Simulation summary

[r²SCAN+rVV10] CaLaAsSe (R3m, rhombohedral): electron eff. mass (ab plane) = 0.37 m_e, effective electron mass in the c direction = 0.35 m_e
[r2SCAN] BaBi2B4O10 (P2_1/c, monoclinic): electron effective mass in a direction tilted 3 degrees from the c axis = 1.0 m_e, electron effective mass along the b axis = 1.0 m_e, electron eff. mass (3° off the (100) normal) = 5.5 m_e
[r²SCAN+rVV10] C14H11IN2S (P-1, triclinic): effective electron mass at 19° to the ab-plane normal = 1.8 m_e, electron effective mass m_e* at 7° from a = 3.1 m_e, m_e* at 22° from b = 13 m_e
[r²SCAN+rVV10] NaTl2PSe4 (I-42m, tetragonal): electron eff. mass (ab plane) = 0.79 m_e, effective electron mass in the c direction = 1.2 m_e
[r²SCAN+rVV10] Ag2Sc2USe6 (C2/m, monoclinic): electron effective mass along the b axis = 2.9 m_e, electron effective mass m_e* at 11° from a = 3.2 m_e, effective electron mass at 11° to the ab-plane normal = 13 m_e
[r²SCAN+rVV10] Tl5BiS4 (C2/m, monoclinic): electron eff. mass (16° off the (100) normal) = 0.21 m_e, electron effective mass along the b axis = 0.30 m_e, electron effective mass in a direction tilted 16 degrees from the c axis = 0.49 m_e
[r²SCAN+rVV10] K2NpO2Cl4 (C2/m, monoclinic): electron effective mass along the b axis = 2.2 m_e
[r2SCAN] Nb3O7F (Pnma): effective electron mass in the c direction = 0.40 m_e, electron effective mass along the b axis = 1.2 m_e, electron effective mass m_e* along the a direction = 7.0 m_e
[r²SCAN+rVV10] Na2Cd2Se2S (C2/m, monoclinic): effective electron mass at 24° to the ab-plane normal = 0.18 m_e, electron effective mass along the b axis = 0.23 m_e, electron effective mass at 3° from [10−1] = 0.24 m_e
[r²SCAN+rVV10] C16H12Cd3N2O16 (P-1, triclinic): electron effective mass m_e* along the a direction = 2.0 m_e, electron effective mass at 7° from [01−1] = 14 m_e, electron effective mass at 23° from [011] = 21 m_e
[r2SCAN] BaCuScSeS2 (Cmcm, orthorhombic): electron effective mass m_e* along the a direction = 0.43 m_e, effective electron mass in the c direction = 1.4 m_e, electron effective mass along the b axis = 1.5 m_e
[r2SCAN] Ca3P4O13 (C2/c, monoclinic): electron effective mass along the b axis = 0.49 m_e, electron effective mass at 12° from [101] = 0.53 m_e, electron effective mass at 10° from [10−1] = 0.58 m_e
[r²SCAN+U+rVV10] Rb2WBr5Cl (Fmm2, orthorhombic): electron effective mass m_e* along the a direction = 0.97 m_e, effective electron mass in the c direction = 1.0 m_e
[r2SCAN] CsLiAc2O4 (Cmcm): electron effective mass m_e* along the a direction = 0.43 m_e, electron effective mass along the b axis = 0.98 m_e, effective electron mass in the c direction = 1.3 m_e
[r²SCAN+U] CaMoF5 (P2_1/c, monoclinic): effective electron mass in the c direction = 0.56 m_e, electron effective mass along the b axis = 8.8 m_e, conduction-band effective mass along the bc-plane normal = 31 m_e
[r²SCAN+rVV10] Cs3IBr2 (P-3m1): electron eff. mass (ab plane) = 0.38 m_e, effective electron mass in the c direction = 0.37 m_e
[r²SCAN+U] PbCo2F8 (I-42m, tetragonal): electron eff. mass (ab plane) = 5.6 m_e
[r²SCAN+U] Fe3Pa(BO3)4 (P1, triclinic): m_e* at 20° from b = 39 m_e
[r2SCAN] CaTa4O11 (P6322): electron eff. mass (ab plane) = 12 m_e, effective electron mass in the c direction = 1.1 m_e
[r²SCAN+rVV10] Rb2PbPuBr8 (P2/m, monoclinic): electron effective mass m_e* along the a direction = 8.9 m_e
[r2SCAN] Eu3MgTa2O9 (P-3m1, trigonal): electron eff. mass (ab plane) = 0.57 m_e, effective electron mass in the c direction = 0.64 m_e
[r2SCAN] Ac(HF)(BF4)2F (P2_1/m, monoclinic): electron effective mass in a direction tilted 28 degrees from the c axis = 0.57 m_e, electron eff. mass (28° off the (100) normal) = 0.64 m_e, electron effective mass along the b axis = 0.65 m_e
[r2SCAN] Sr4PtTi3O12 (P4/m, tetragonal): electron eff. mass (ab plane) = 0.28 m_e
[r2SCAN] MgSeO3 (Pnma, orthorhombic): effective electron mass in the c direction = 0.98 m_e, electron effective mass m_e* along the a direction = 1.1 m_e, electron effective mass along the b axis = 2.7 m_e
[r2SCAN] fergusonite TbNbO4: electron effective mass in a direction tilted 4 degrees from the c axis = 1.1 m_e, electron eff. mass (4° off the (100) normal) = 1.9 m_e, electron effective mass along the b axis = 4.0 m_e
[r2SCAN] SnSbO2Br (Cmcm, orthorhombic): effective electron mass in the c direction = 0.27 m_e, electron effective mass m_e* along the a direction = 0.31 m_e, electron effective mass along the b axis = 0.60 m_e
[r²SCAN+U] MgMn3CrO8 (C2/m, monoclinic): electron eff. mass (18° off the (100) normal) = 0.88 m_e, electron effective mass in a direction tilted 18 degrees from the c axis = 1.1 m_e, electron effective mass along the b axis = 1.2 m_e
[r²SCAN+rVV10] MgBr2·6H2O (C2/m, monoclinic): electron eff. mass (8° off the (100) normal) = 0.41 m_e, electron effective mass perpendicular to that direction = 0.43 m_e
[r²SCAN+U+rVV10] RbMnBr2F (P4/mmm, tetragonal): electron eff. mass (ab plane) = 0.32 m_e, effective electron mass in the c direction = 0.60 m_e
[r²SCAN+rVV10] C12H9BrCl3NO (P-1, triclinic): effective electron mass at 7° to the ab-plane normal = 11 m_e, electron eff. mass (24° off the (100) normal) = 23 m_e, m_e* at 16° from b = 41 m_e
[r2SCAN] TlAlSi3O8 (P-1, triclinic): electron effective mass m_e* at 11° from a = 0.61 m_e, m_e* at 18° from b = 2.2 m_e, effective electron mass at 17° to the ab-plane normal = 4.3 m_e
[r2SCAN] MgFeB14 (Imma, orthorhombic): electron effective mass m_e* along the a direction = 0.31 m_e, electron effective mass along the b axis = 0.72 m_e, effective electron mass in the c direction = 1.0 m_e